First-principles data

Hf$_4$TeS [Amm2, no. 38] was studied in HSE (remark: doubtful: it includes the strain energy of another functional's geometry), where its relative energy taking the P$\bar{6}$m2 atomic ordering with 0% unlike-species pairs as zero equals 40.49 meV/atom.